Simulation summary

orthorhombic BaCaNb$_{2}$B$_{8}$ in Immm by PET-OMat-S (machine-learned potential) => lowest optical phonon frequency at Γ (imaginary shown as negative) 92.23 cm-1
hexagonal K$_{2}$SeS in P6$_{3}$mc, +4.5% (0001) biaxial strain, out-of-plane dimension fixed by DFT (r2SCAN) => lowest optical phonon frequency at Γ (imaginary shown as negative) 36.98 cm-1, average ε$_{∞}$ 3.244, polarization-averaged long-wavelength refractive index 1.801
Sc2SnSb in R-3m, on the lattice of Sc2SnAs by hybrid DFT (HSE06) => lowest optical phonon frequency at Γ (imaginary shown as negative) 121.9 cm-1
hexagonal W$_{4}$GeC$_{2}$As in P$\bar{6}$m2 by MACE-MPA-0 (machine-learned potential) => lowest optical phonon frequency at Γ (imaginary shown as negative) 46.54 cm-1
rhombohedral Zn$_{2}$Cd$_{3}$S$_{3}$Te$_{2}$ in R3m by DFT-PBEsol => lowest optical phonon frequency at Γ (imaginary shown as negative) 24.68 cm-1
orthorhombic Sr$_{2}$IrPtIn$_{4}$ in Amm2 by hybrid DFT (HSE06) => lowest optical phonon frequency at Γ (imaginary shown as negative) 69.69 cm-1
orthorhombic ScWO$_{4}$ in Cmmm by DFT-PBEsol => lowest optical phonon frequency at Γ (imaginary shown as negative) 117.7 cm-1
D019 Mn$_{3}$Ge, +2.4% equibiaxial strain in (0001) by PET-OMat-S (machine-learned potential) => lowest optical phonon frequency at Γ (imaginary shown as negative) 99.71 cm-1
InAl5As4Bi2 in P3m1 by DFT-PBEsol => lowest optical phonon frequency at Γ (imaginary shown as negative) 18.34 cm-1
orthorhombic BaYAgTe$_{3}$ in Cmcm by DFT (r2SCAN) => lowest optical phonon frequency at Γ (imaginary shown as negative) 36.06 cm-1, average ε$_{∞}$ 7.734, polarization-averaged long-wavelength refractive index 2.781
tetragonal TaNb$_{5}$Ru$_{2}$ in I4/mmm by PET-OMat-S (machine-learned potential) => lowest optical phonon frequency at Γ (imaginary shown as negative) 119.9 cm-1
C11b Cr$_{2}$Al, -2% strain applied along the [100] axis by DFT (LDA) => lowest optical phonon frequency at Γ (imaginary shown as negative) 234.9 cm-1